Crystal, Theory, Remark, Result
Pnma Ni2Si(001) on Fm-3m LaN(100), r2SCAN+rVV10, this method failed a lab check: work of separation, work of separation 2.63 J/m2
Sn(100) on B-ended Ta2B(001) (CuAl2 structure), r2SCAN+rVV10, -, work of separation 2.03 J/m2; Wad (capped at 2γ_metal) 1.19 J/m2; wetting angle θ 0 degrees; interlayer distance at the interface 1.94 angstrom
trigonal Ge2Sb2Te5(0001) on a tetragonal Ba4Sb2O(001) substrate, r2SCAN+rVV10, -, work of separation 0.46 J/m2; closest atomic contact across the interface 3.48 angstrom; interfacial dipole energy 0.54 eV
monoclinic Pb2O3(100) on a cubic Rb2S(110) substrate, r2SCAN+rVV10, -, work of separation 0.832 J/m2; closest atomic contact across the interface 2.68 angstrom; interfacial dipole energy 0.981 eV
cubic TiW(111) [bcc (111)] on a ζ-Fe2N-type W2C(010) substrate, r2SCAN+rVV10, -, work of separation 5.99 J/m2; closest atomic contact across the interface 2.03 angstrom; work function difference (TiW minus W2C) -1.42 eV
tetragonal MoSi2(101) on an orthorhombic Mo2C(101) substrate, r2SCAN+rVV10, -, work of separation 3.93 J/m2; closest atomic contact across the interface 1.94 angstrom; work function difference (MoSi2 minus Mo2C) 1.03 eV
tetragonal Ga2AsP(100) [zincblende (110)] on a tetragonal Pb2ZrTiO6(110) [perovskite (100)] substrate, r2SCAN+rVV10, -, work of separation 0.88 J/m2; closest atomic contact across the interface 1.87 angstrom; interfacial dipole energy 1.29 eV
"hexagonal WS2(0001) on a cubic GaN(110) substrate, lattice match 3", r2SCAN+rVV10, -, work of separation 0.371 J/m2; closest atomic contact across the interface 3.02 angstrom; interfacial dipole energy -0.166 eV